Within r²SCAN+U, CrO₅P (Cc) is found to have a Weiss constant θ of -8.7 K.
Within r²SCAN shifted to the HSE06 gap, CrO₄Zn (Cmcm) is found to have a direct optical absorption onset E_onset at 1 μm⁻¹ of 3.40 eV, a calculated E_onset − Eg of 0.02 eV, a direct optical absorption onset E_onset at 10 μm⁻¹ of 3.83 eV, a direct optical absorption coefficient α at λ = 589 nm of 0.00 per μm and a η_max of an ideal 0.5 μm thick solar cell (direct transitions only) of 1.7 %.
Within r²SCAN+rVV10, CaGa₂Te₄ (Cccm) (T = 600 K) is found to have a median mean free path of heat-carrying phonons of 11 nm, a v_median of heat-carrying phonons of 1.8 km/s and a median relaxation time τ of the heat carriers of 5.4 ps.
Within r2SCAN, CoPd (P3̄m1) is found to have a ΔEf of 0.03 eV per atom.
Ir₉ScTa₂ (P4/mmm) was studied in r2SCAN, where its unscreened Drude plasma energy equals 5.23 eV, its lowest unscreened intraband plasma energy over electric-field directions equals 4.96 eV, its lowest volume plasmon energy Ep equals 13.96 eV, its solar absorptivity of the opaque material equals 41 %, its T_lum (film thickness 10 nm) equals 16 % and its width of the energy range where the principal components of Re ε differ in sign equals 0.00 eV.
Within MS-B86bl, Al₁₉Ga₃In₂Sb₂₄ (P31m) (close dopant pair) (remark: doubtful: it includes the strain energy of another functional's geometry) is found to have an energy change ΔE on forming the pair from isolated defects of 0.069 eV.
Hf4GaS8 (F-43m) was studied in MS0, where its V/N equals 21.7 Å³/atom.
YAgZn3 (Cmcm) was studied in r2SCAN, where its K0 equals 86 GPa.
Within PBEsol, HLuO₂ (P2₁/m) is found to have a calculated lowest direct band-gap energy E_dir of 3.748 eV.
Ga₈In₆Mg (R3̄) was studied in r2SCAN, where its electric field gradient (EFG) Vzz at magnesium nuclei equals 1.67 ×10²¹ V/m², its Mg-site field-gradient asymmetry parameter equals 0.00, its Mg quadrupolar coupling constant CQ (absolute value) equals 8.04 MHz, its highest Mg NQR frequency equals 2.41 MHz, its electric field gradient (EFG) Vzz at indium nuclei equals 3.46 ×10²¹ V/m² and its In-site field-gradient asymmetry parameter equals 0.90.
Mn₂SSe₂ (R3̄m) was studied in r²SCAN+rVV10, where its net magnetic moment μ equals 1.60 μB/atom.
Within r²SCAN+U, CsF₈Rb₂U (I4̄m2) is found to have a magnitude of the U spin magnetic moment with spin-orbit coupling of 0.80 μB and a net spin magnetisation including spin-orbit coupling of 0.93 μB per formula unit.
BiLa₇S₅ (Cmcm) was studied in r²SCAN+rVV10, where its energy above the convex hull equals 38 meV per atom, its atomization energy per atom equals 5.73 eV per atom, its density equals 6.17 g/cc and its formation energy with SOC equals -2.071 eV per atom.
BiCl₆HgRb (P3̄1c) was studied in r²SCAN+rVV10, where its average Bader volume per Rb atom equals 29.3 Å³, its average Bader volume per Bi atom equals 20.5 Å³, its average Bader volume per Hg atom equals 19.9 Å³ and its average Bader volume per Cl atom equals 35.0 Å³.
EuMgF4 (Cmcm) was studied in r²SCAN with spin–orbit coupling, where its magnetization due to electron spin equals 1.01 T.
(C₁₂H₁₀O₄N₂)Cl₂ (C2) was studied in HSE06, where its calculated lowest direct bandgap equals 3.75 eV and its calculated Eg^SOC equals 3.69 eV.
Within r2SCAN, AgK₂O₁₂P₄ (Cc) is found to have an electric field gradient (EFG) Vzz at silver nuclei of -12.6 ×10²¹ V/m² and an Ag-site field-gradient asymmetry parameter of 0.12.
Tb2Cu(SO4)2(TeO3)2 (P-1) (at 300 K) was studied in r2SCAN, where its lattice contribution to the thermal conductivity along a within one grain of size 100 nm equals 2.2 W/(m·K), its b-axis lattice thermal conductivity of a single 100 nm grain equals 1.4 W/(m·K) and its lattice contribution to the thermal conductivity along c within one grain of size 100 nm equals 1.6 W/(m·K).
Within r²SCAN+rVV10, CsS₂V (C2/c) is found to have a cesium phonon band centre of 57 cm⁻¹, a vanadium phonon band centre of 281 cm⁻¹ and a sulfur phonon band centre of 239 cm⁻¹.
LaO₃Y (P3̄m1) (pressure: 2.5 GPa) was studied in r2SCAN, where its lowest zone-center optical phonon frequency (negative if imaginary) equals 76.77 cm⁻¹, its lattice thermal conductivity at room temperature, averaged over x, y and z equals 4.092 W/(m·K), its in-plane (⊥ c) lattice thermal conductivity at room temperature equals 4.113 W/(m·K), its lattice contribution to the c-axis thermal conductivity at room temperature equals 4.051 W/(m·K) and its mean phonon thermal conductivity κph at room temperature, excluding phonon-isotope scattering equals 4.094 W/(m·K).
Within r²SCAN+U+rVV10, Br₆K₃NaV (R3̄m) is found to have a ΔEf of -1.69 eV per atom.
a cubic CoSi₂(110)/rhombohedral CdCN₂(112̄0) junction was studied in r²SCAN+rVV10, where its minimum interfacial distance equals 1.86 angstrom and its interfacial dipole equals 1.48 eV.
Within r²SCAN+rVV10, NaMgIn2Br5 (Cmc21) is found to have an electric field gradient (EFG) Vzz at sodium nuclei of -1.06 ×10²¹ V/m², a Na-site field-gradient asymmetry parameter of 0.29, a Na quadrupolar coupling constant CQ (absolute value) of 2.65 MHz, a highest Na NQR frequency of 1.35 MHz, an electric field gradient (EFG) Vzz at magnesium nuclei of 0.22 ×10²¹ V/m² and a Mg-site field-gradient asymmetry parameter of 0.93.
A (110) slab of Ag₂SiSnTe₄ (Fmm2) (terminated by Te over Te and Ag₂SnSi, from the bulk band edges) was studied in HSE06, where its E_vac − E_VBM equals 5.11 eV.
Al₂CuPt₉ (P4/mmm) was studied in r2SCAN, where its minimum platinum–aluminum bond distance d_min equals 2.71 angstrom, its minimum platinum–copper bond distance d_min equals 2.74 angstrom and its shortest Pt–Pt distance equals 2.74 angstrom.
a bcc Ta(110)/orthorhombic MgTe₂O₅(010) junction was studied in r²SCAN+rVV10 (remark: this method failed a lab check: work of separation), where its work per unit area to separate the interface into two free surfaces equals 4.55 J m⁻².
Within r2SCAN, CeThN2Te (I4mm) is found to have a valence-band hole effective mass within the ab plane of 0.43 m0 and a hole effective mass along [001] of 1.2 m0.
The Zn–C complex (Zn_Al–C_Al) in alpha-Al₂O₃ (R3̄c) was studied in HSE06 (remark: C_Al–Zn_Al(-3) has rearranged away from the named sites; the host may rearrange around C_Al–Zn_Al(-3)), where its charge-state transition level (3-/2-) referenced to the VBM equals 6.07 eV and its charge-state transition level (3-/2-) under the CBM equals 2.04 eV.
KPt2S3 (R-3m) (gap: HSE06, wavelength: 1550, thickness: 500) was studied in r²SCAN with independent particles and HSE06's gap, where its difference in optical absorption threshold between polarizations equals 0.11 eV, its linear absorption coefficient at a wavelength of 1550 nm equals 0.00 per μm, its maximum theoretical power conversion efficiency (PCE) of a solar absorber layer 500 nm thick equals 19.9 % and its independent-particle electronic dielectric constant equals 7.63.
Within HSE06, a (011) slab of As₂O₁₀SrV₂ (P2₁2₁2₁) (terminated by O₃As (out of O₅As) over O, As (out of OAs₂) and O, from the bulk band edges) is found to have a surface electron affinity (EA) of 4.37 eV.
Within r²SCAN and r²SCAN+rVV10, SSeW (P3̄m1) is found to have a frequency of the highest polar LO mode of 420 cm⁻¹.
Within r2SCAN, Cs₂NaSb (P6₃/mmc) is found to have a bandgap (r2SCAN, SOC not included) of 0.91 eV.